compound  symmetry  theory  remark  total magnetic moment [μB/formula unit]
Zr6HgCd  P4/mmm  r²SCAN+rVV10  -  0.00
FeMnYCaC$_4$  Pmm2  r²SCAN  -  0.00
Rb$_5$Cu$_5$O$_{12}$  C2/m  r²SCAN+U  -  0.00
NiCo$_3$Mn$_2$Sc$_2$  P$\bar{4}$m2  r²SCAN  -  9.51
PtS  P4$_2$/m  r²SCAN+D4  -  0.00
CuIr  C2/m  r²SCAN  -  0.00
Ga$_4$Na$_{16}$GeTe$_{12}$  I23  r²SCAN  -  0.00
BiV$_2$Ca$_5$O$_{10}$  P1  PBE+U  another spin order may be lower  3.01